Formula  Symmetry  Method  Remark  Result
CeNi16Si7O32  P-43m, No. 215  r²SCAN+U  -  unit cell volume 543.2 Å³; number of formula units Z 1
La6InPb2  P-62m  PET-OMat-S (machine-learned potential)  -  conventional cell volume (Z = 1) 312.1 Å³
chlorargyrite (silver monochloride)  -  PET-OMat-S (machine-learned potential)  -  unit-cell volume (Z = 4) 175.9 Å³
caesium silver bismuth bromide double perovskite  -  GGA-PBEsol  -  unit cell volume (40 atoms) 1400 Å³
CaNa2SiSTe3  Cm, No. 8  AM05  -  unit-cell volume (Z = 2) 449.9 Å³
BaVO2  R-3m, No. 166  HSEsol  not the ground state  unit cell volume (hexagonal axes, 12 atoms) 165.7 Å³
Cs2BeGeO4  F-43m, No. 216  r²SCAN  -  volume of the unit cell 497.9 Å³; number of atoms in the cell 32
MgCd2SSe2  P3m1  PET-OMat-S (machine-learned potential)  -  conventional cell volume (6 atoms) 130.9 Å³
TaRuCoPt  P4mm, No. 99  GGA-PBE  -  cell volume (Z = 1) 58.29 Å³; volume per atom 14.57 Å³
Hg2AsBr  P3m1, No. 156  GGA-PBE  -  conventional cell volume (Z = 1) 116.7 Å³; volume per atom 29.16 Å³
Ta5Sn  Cmmm  PET-OMat-S (machine-learned potential)  -  cell volume V 224.5 Å³; number of formula units Z 2
InGaAlN3  P3m1  PET-MAD-S 1.6+D3(BJ) (machine-learned potential)  -  conventional cell volume (Z = 2) 147.3 Å³
ordered Zr0.6Ti0.4S2  C2/m, No. 12  MACE-MPA-0+D3(BJ) (machine-learned potential)  -  cell volume V 630.9 Å³; number of atoms in the cell 30
cubic lead(II) zirconate  Pm-3m, No. 221  GGA-PBE  -  conventional cell volume 73.35 Å³; number of atoms in the cell 5
K4Ce3AgS8  R-3m, No. 166  r²SCAN+rVV10  -  unit cell volume (hexagonal axes) 1262 Å³; number of atoms in the cell 48
Cu3TaSe3S  R3m, No. 160  HSE  -  unit cell volume (hexagonal axes) 557.0 Å³; number of formula units Z 3